formula	space group	functional	ΔE(VB1–VB2) [eV]
Fr3H2I	P-3m1, no. 164	r2SCAN+rVV10	0.45
HfSc2MgS6	R3, no. 146	r²SCAN	0.01
Y9InSi3S21	R3	r²SCAN	0.00
Cs2Li2TiTe4	C222	r2SCAN+rVV10	0.73
Rb2CsOCl	Amm2, no. 38	r2SCAN+rVV10	0.11
YScSe3	R3	r2SCAN+rVV10	0.00
CeNa2P2	P-3m1, no. 164	r²SCAN	0.00
C16H16N2S2	P-1, no. 2	r2SCAN+rVV10	0.00
TlKSb2O4	C2, no. 5	r²SCAN	0.64
Tl4Dy3ScS8	R-3m	r2SCAN+rVV10	0.80
RbHg2I	Cmcm	r2SCAN+rVV10	0.00
Mo2NdSbO9	C2/c, no. 15	r²SCAN	0.00
Mg4CeN4	C2/m, no. 12	r²SCAN	0.41
Sm3NdNa4Se8	R-3m, no. 166	r2SCAN+rVV10	0.00
GaBe2NaF8	C2/m, no. 12	r²SCAN	0.34
AuIrS2O8	C2/m, no. 12	r²SCAN	0.47